Simulation summary

1. Eu4Ge3Si (Pmm2, No. 25), 151Eu nuclear gamma resonance (NGR) spectrum: r²SCAN site-averaged isomer shift δIS (rel. to EuF3) -8.1 mm/s